{"compound": "Sc2TiPd3", "space_group": "Cmmm", "method": "DFT-r2SCAN", "enthalpy of formation [eV per atom]": -0.75}
{"compound": "Y2MnPt3Al4", "space_group": "P-4m2", "method": "DFT-r2SCAN", "enthalpy of formation [eV per atom]": -1.03}
{"compound": "Ge2AlTaO6", "space_group": "R-3", "system": "R-3 atomic arrangement with 0% mixed pairs", "method": "r2SCAN+rVV10", "remark": "doubtful: it includes the strain energy of another functional's geometry", "enthalpy of formation [eV per atom]": -2.24}
{"compound": "KMnFe2Br8", "space_group": "P1", "method": "r2SCAN+U+rVV10", "enthalpy of formation [eV per atom]": -1.02}
{"compound": "kesterite CuAgZnSnSe4", "method": "PET-OMat-S (machine-learned potential)", "enthalpy of formation [eV per atom]": -0.37}
{"compound": "Cu2Te", "space_group": "Pmmn", "experiment": "Cu2Te (phase not stated): formation enthalpy -10 kcal/mol (298 K)", "method": "DFT-r2SCAN", "enthalpy of formation [eV per atom]": 0.01}
{"compound": "YZrIn2", "space_group": "Cmmm", "method": "DFT-r2SCAN", "enthalpy of formation [eV per atom]": -0.46}
{"compound": "Nb3In", "space_group": "P4/mmm", "method": "DFT-r2SCAN", "enthalpy of formation [eV per atom]": -0.09}